First-principles data

* SrY3S4 (space group Cmmm): DFT (r2SCAN) elastic tensor component C11 151 GPa, elastic tensor component C12 24.0 GPa, elastic tensor component C13 83.8 GPa, elastic tensor component C22 210 GPa, elastic tensor component C23 23.0 GPa, elastic tensor component C33 151 GPa